Simulation summary

| Formula | Symmetry | Functional | Remark | Pugh ratio (K/G) | Longitudinal sound velocity vL [km/s] | Transverse speed of sound [km/s] | Average sound velocity [km/s] | Characteristic Debye temperature Θ [K] | Theoretical minimum κL [W m⁻¹ K⁻¹] |
|---|---|---|---|---|---|---|---|---|---|
| PdAuZn2 | P4/mmm | r2SCAN | metallic, and in good metals electrons carry most of the heat | 5.38 | 3.89 | 1.50 | 1.70 | 207 | 0.64 |